Computed values

- Cd4OS3 (Pmn21): r²SCAN+SOC (remark: The undoped crystal's own electrons and holes change the coefficient by 10 μV/K or more up to 10¹⁸ per cm³ at 900 K, and the second set's often at heavier doping and lower temperature too. Those values hang on the gap, and on giving electrons and holes the same relaxation time. r2SCAN usually makes a gap too narrow. HSE06 gives these bands a gap of 1.77 eV) intrinsic S_aa(600 K) -683 μV/K, intrinsic S_aa(900 K) -470 μV/K, intrinsic b-axis thermopower at 600 K -810 μV/K, intrinsic b-axis thermopower at 900 K -534 μV/K, thermoelectric power of the undoped crystal parallel to the c axis at 600 K -846 μV/K, thermoelectric power of the undoped crystal parallel to the c axis at 900 K -553 μV/K
- BiLaO2S (P21/m): r2SCAN average net Bader charge per La atom 2.07 e, average net Bader charge per Bi atom 1.83 e, average net Bader charge per O atom -1.30 e, average net Bader charge per S atom -1.31 e
- Zn6Ga2Al (C2/m): r2SCAN electric field gradient V_zz at Ga 5.37 ×10²¹ V/m², EFG asymmetry parameter η at the Ga site 0.94, Ga quadrupolar coupling constant C_Q (absolute value) 22.2 MHz, maximum gallium nuclear quadrupole resonance (NQR) frequency 12.6 MHz, electric field gradient V_zz at Al -1.50 ×10²¹ V/m², EFG asymmetry parameter η at the Al site 0.25
- bcc Ta (110) on top of hexagonal AlN (11-20), fit 2: r²SCAN+rVV10 closest atomic contact across the interface 2.18 Å, interface dipole potential 1.44 eV
- KHoW2O8 (C2/c): HSE06 (remark: 4f levels left out) computed min. direct gap 5.17 eV, computed band gap including spin-orbit coupling 5.10 eV, computed minimum vertical band gap in the presence of SOC 5.12 eV
- Al2ZnSc2 (P4/mbm): r2SCAN ε_1 at 633 nm -3.0, Im(ε) at 633 nm 22
- SnCdNa2Se4 (I-4): r²SCAN+rVV10 shifted to the HSE06 gap n(E ⊥ c) at 589 nm 2.48, index of refraction for c-polarized light (589 nm) 2.45
- YTeO3(NO3) (Cmce), electrons: HSE06+SOC (remark: The electrons are so heavy that they may hop rather than move in bands, which the calculation assumes) absolute Seebeck coefficient S(T = 900 K) at doping level N = 1e+18 cm⁻³ -814 μV/K, absolute Seebeck coefficient S(T = 900 K) at doping level N = 1e+19 cm⁻³ -616 μV/K, absolute Seebeck coefficient S(T = 900 K) at doping level N = 1e+20 cm⁻³ -417 μV/K, absolute Seebeck coefficient S(T = 900 K) at doping level N = 1e+21 cm⁻³ -217 μV/K
- C4H8AgN3S (P21/m): r²SCAN+SOC spin splitting ΔE_VB 0.00 meV, valence-band linear Rashba/Dresselhaus spin-splitting coefficient 0.00 eV Å, CB spin splitting 0.00 meV, spin-splitting parameter α of the conduction band 0.00 eV Å
- SnNb5B2 (I4/mcm): r2SCAN plasma energy 2.80 eV, square root of the mean-square Fermi velocity 3.35 ×10⁵ m/s, resistivity–mean free path product (ρλ) 22.2 ×10⁻¹⁶ Ω m², minimum plasma energy ħω_p 2.78 eV, ħω_p (max) 2.83 eV, resistivity–mean free path product along the best axis 21.1 ×10⁻¹⁶ Ω m²
- Fe4WNb (P-3m1): r2SCAN modulus of rigidity (G) 104 GPa, elastic modulus (E) 267 GPa, lateral contraction ratio ν 0.28, crystallographic density D_x 10.4 g/cm³, inverse volume compressibility 203 GPa, Ranganathan–Ostoja-Starzewski anisotropy index 0.07
- InSc2Ag (P4/mmm): PET-OMat-S (machine-learned potential) wavenumber of the lowest-lying optical phonon at the Brillouin zone centre (negative if imaginary) 23.28 1/cm
- AlAuBr3Cl (P1): r²SCAN+rVV10 volume 30.4 Å^3/atom
- SrNi6Cu6 (Immm): r2SCAN density of states at the Fermi energy 0.62 per eV per atom
- Rb2NdSmS4 (P2/m): HSE06 (remark: 4f levels left out) computed band gap 3.12 eV
- Ir7Fe5 (Cmmm): r2SCAN (remark: metallic, and in good metals electrons carry most of the heat) Pugh's ratio B/G 1.94, longitudinal sound velocity 5.14 km s⁻¹, shear-wave speed c_s 2.84 km s⁻¹, mean sound speed 3.17 km s⁻¹, Debye characteristic temperature 397 K, minimal lattice thermal conductivity (k_min) 1.1 W/m-K
- LaPO4 (I41/a): r2SCAN convex hull distance ΔE_hull 59 meV/atom, cohesive energy E_c 6.35 eV per atom, crystallographic density D_x 5.23 g/cm³ [lab value: LaPO4 (monazite, P21/c): density = 5.08 g/cm³ (calculated from cell)]
- AuAg3La2Si4 (C222), at 4.5 GPa: r2SCAN (remark: without LO-TO splitting) highest phonon wavenumber at q = 0 (without LO–TO splitting) 454 1/cm
- CaSbS2F (P4/nmm): LDA volume 19.4 Å^3/atom
- CdPd2Dy2 (P4/mbm): r2SCAN (remark: metallic, and in good metals electrons carry most of the heat) Pugh's ratio B/G 2.86, longitudinal sound velocity 3.64 km s⁻¹, shear-wave speed c_s 1.78 km s⁻¹, mean sound speed 2.00 km s⁻¹, Debye characteristic temperature 214 K, minimal lattice thermal conductivity (k_min) 0.52 W/m-K
- AlInAg2Te4 (I-4): r²SCAN+rVV10 convex hull distance ΔE_hull 0.0 meV/atom, cohesive energy E_c 3.20 eV per atom, crystallographic density D_x 5.66 g/cm³, heat of formation with spin-orbit effects included -0.353 eV per atom
- cotunnite-type CaH2 (Pnma), H self-interstitial, in the growth environment that most promotes this defect: r²SCAN with HSE06 band edges formation energy (charge +1, Fermi level at VBM) -0.41 eV, formation energy (charge 0, Fermi level at VBM) 2.54 eV, formation energy (charge -1, Fermi level at VBM) 4.32 eV
- Sn2In5Mg4 (P2/m): r2SCAN (remark: metallic, and in good metals electrons carry most of the heat) Pugh's ratio B/G 3.18, longitudinal sound velocity 3.35 km s⁻¹, shear-wave speed c_s 1.58 km s⁻¹, mean sound speed 1.78 km s⁻¹, Debye characteristic temperature 183 K, minimal lattice thermal conductivity (k_min) 0.43 W/m-K
- TaV2B (Cmcm): r2SCAN electronic density of states N(E_F) with SO coupling 0.68 per eV per atom, SOC-corrected cohesive energy 6.23 eV per atom
- Li5FeBr8 (Cmmm): HSE06 computed min. direct gap 2.65 eV
- Pd5CoSi2 (Pmn21): r2SCAN enthalpy of formation -0.46 eV per atom
- Al4Bi2BaO12 (I4/m), temperature: 300 K: r2SCAN lattice thermal conductivity along the a axis within a single 100 nm grain 3.0 W/m-K, lattice thermal conductivity κ_L of an individual 100 nm crystallite along the b axis 3.0 W/m-K, lattice thermal conductivity κ_L of an individual 100 nm crystallite along the c axis 4.0 W/m-K
- AlB2-type MnB2, dilute solid solution of gold: r2SCAN (remark: it replaces B; with a chemical potential of -0.08 eV for the replaced atom) heat of solution with respect to the pure elemental solute 4.75 eV
- Hf2N2S (Immm), S vacancy: DD-RSH-CAM (remark: further charges may be stable) (+2/+1) CTL above the VBM 1.65 eV, (+2/+1) CTL below the CBM 1.88 eV, (+1/0) CTL above the VBM 2.21 eV, (+1/0) CTL below the CBM 1.31 eV, (0/-1) CTL above the VBM 3.12 eV, (0/-1) CTL below the CBM 0.40 eV
- MoCa2SrO6 (P21/c): r2SCAN (remark: has imaginary modes) maximum imaginary frequency in the phonon spectrum (given as negative) -67 1/cm, maximum phonon wavenumber 778 1/cm
- MoLi2Br6 (R-3): PBEsol+DMFT largest long-lived d-shell local moment in the paramagnetic state 1.932 Bohr magnetons, largest equal-time local magnetic moment of any d shell 2.374 Bohr magnetons, effective mass enhancement 3.190
- ZnIr2Zr (Fm-3m): r2SCAN Zr 4d PDOS at E_F (states/eV/Zr atom) 0.060, Ir 5d PDOS at E_F (states/eV/Ir atom) 0.10, Zn 3d PDOS at E_F (states/eV/Zn atom) 0.002